B4Be3Li6O12 (P-1, triclinic) was studied in r²SCAN, where its unit cell volume (50 atoms) equals 426.5 Å³.

Within HSE06+D3, Ga2S4Zn (P-3m1, trigonal) is found to have a conventional cell volume (Z = 2) of 288.5 Å³ and a volume per atom of 20.61 Å³.